LiHg2GaS4 (I-42m) was studied in DFT-HSE06, where its theoretical E_gap equals 1.98 eV. CsGeClBr2 (P4mm) was studied in DFT-PBEsol, where its volume per atom equals 31.9 Å³ per atom. Within DFT-r2SCAN, Ho3Ir3Ga8 (Immm) is found to have a formation energy per atom of -0.75 eV per atom. Within DFT-HSE06, ordered Ba0.5Sr0.5NbO3 (Fm-3m) is found to have a volume per atom of 13.3 Å³ per atom. CuTiSn2S5 (Cmc21) was studied in DFT-HSE06, where its theoretical band-gap energy (incl. SOC) equals 0.00 eV. A sheet of SbSeCl (P3m1) (1 layer) was studied in evGW0@r²SCAN, where its theoretical E_gap equals 2.82 eV. Sc2Co3Si4 (Cmce) was studied in DFT-r2SCAN, where its imaginary dielectric function ε2 (interband only) at 3 eV equals 12 and its imaginary dielectric function ε2 (interband only) at 5 eV equals 11. Within r²SCAN+U+rVV10, CdMnGeO4 (P4122) is found to have a formation energy per atom of -1.81 eV per atom.